Crystal  Space group  Method  Remark  Result
β-cristobalite AlPO$_{4}$  -  PBEsol  -  volume of the conventional unit cell 431.2 Å³; number of formula units Z 4
LiGa3As2Se2  P-4m2  HSE06  -  unit cell volume (Z = 1) 185.1 Å³
trigonal Hg$_{3}$Ga$_{3}$TeSe$_{2}$I$_{3}$  P31m  r²SCAN+D3(BJ)  -  unit cell volume 370.8 Å³; number of atoms in the cell 12; volume per atom 30.90 Å³
TlAlPAs  P3m1  PBE  -  cell volume (4 atoms) 104.0 Å³
monoclinic SrLaCuSe$_{3}$  P2$_{1}$/m  r2SCAN  -  volume of the conventional unit cell (Z = 2) 331.6 Å³; volume per atom 27.64 Å³
orthorhombic Ta$_{2}$Bi$_{2}$O  Cmmm  r²SCAN+rVV10  -  unit cell volume 254.2 Å³; number of formula units Z 2
face-centered cubic Ti  -  MEAM (force field)  -  volume of the unit cell 70.60 Å³; number of atoms in the cell 4
trigonal Rb$_{2}$NaIrBr$_{6}$  P-3m1  r2SCAN  -  volume of the conventional unit cell (Z = 1) 334.8 Å³; volume per atom 33.48 Å³
K3AgZn2Se4  Cm  PET-MAD-S 1.6 (machine-learned potential)  -  unit cell volume 549.0 Å³; number of formula units Z 2
tetragonal Bi$_{2}$ZnTiO$_{6}$  I4mm  r²SCAN+rVV10  -  conventional cell volume (20 atoms) 262.2 Å³
wurtzite MgTe  P6$_{3}$mc  BLYP  -  conventional cell volume (4 atoms) 142.9 Å³
cubic Na$_{3}$PSe$_{4}$  I-43m  r2SCAN  -  cell volume (16 atoms) 388.3 Å³
orthorhombic PtNiCu$_{2}$Al$_{4}$  Pmmm  PBEsol  -  conventional cell volume 103.9 Å³; number of formula units Z 1; volume per atom 12.99 Å³
tetragonal InBAsSb  P4/mmm  HSE06  -  unit cell volume (Z = 1) 81.44 Å³
trigonal HfTi$_{2}$NbN$_{4}$  P3m1  revTPSS  -  unit cell volume 83.08 Å³; number of atoms in the cell 8
monoclinic BaMgPO$_{4}$F  C2/c  HSE06  -  unit cell volume (32 atoms) 429.1 Å³
tetragonal BaAgInSn$_{2}$  I4mm  r²SCAN+rVV10  -  cell volume V (Z = 2) 281.7 Å³
KBaRh3PtBi4  P-1  r²SCAN+rVV10  -  unit cell volume 492.6 Å³; number of formula units Z 2; volume per atom 24.63 Å³
CoCuSi2  Fm-3m  r²SCAN+rVV10  -  volume of the conventional unit cell 178.7 Å³; number of formula units Z 4
tetragonal CdGa$_{2}$PbAs$_{4}$  I-42m  MACE-MPA-0 (machine-learned potential)  -  conventional cell volume (Z = 2) 437.5 Å³; volume per atom 27.35 Å³
LuMgNO  P4/mmm  optB86b-vdW  -  unit cell volume (4 atoms) 47.64 Å³
orthorhombic WTa$_{3}$Si$_{4}$  Pmm2  PET-MAD-S 1.6 (machine-learned potential)  doubtful: it relaxed to a cell whose proportions differ from the given one's by over 8%  unit cell volume (Z = 1) 122.3 Å³; volume per atom 15.29 Å³
Ti8MnWCo2  C2/m  r2SCAN  -  volume of the conventional unit cell 353.8 Å³; number of atoms in the cell 24; volume per atom 14.74 Å³
rhombohedral Hf$_{2}$SnSe$_{6}$  R-3  HSE06+D3(BJ)  -  volume of the unit cell (hexagonal axes) 656.4 Å³; number of formula units Z 3; volume per atom 24.31 Å³
tetragonal RuAu$_{7}$  I4/mmm  HSE06  -  volume of the unit cell 277.8 Å³; number of atoms in the cell 16; volume per atom 17.36 Å³
hexagonal SiC  P6$_{3}$/mmc  SevenNet-l3i5 (machine-learned potential)  -  unit-cell volume (Z = 2) 34.17 Å³
monoclinic In$_{3}$Al$_{2}$AsN$_{2}$P$_{2}$  Cm  PET-OMAD-S (machine-learned potential)  -  unit-cell volume 381.5 Å³; number of formula units Z 2; volume per atom 19.08 Å³
LiGaCl4  I-4  PBEsol  doubtful: two programs disagree under PBEsol  unit cell volume (12 atoms) 325.6 Å³
AlO  Imm2  HSE06  -  unit cell volume 116.5 Å³; number of atoms in the cell 8
tetragonal WIrCu  P4/nmm  LDA  -  cell volume V (6 atoms) 80.73 Å³
CaCr2S4  Fd-3m  PET-OMat-S (machine-learned potential)  -  unit-cell volume 1175 Å³; number of formula units Z 8
cubic CoFe$_{2}$O$_{4}$  Fd-3m  PBEsol  -  unit cell volume 515.2 Å³; number of formula units Z 8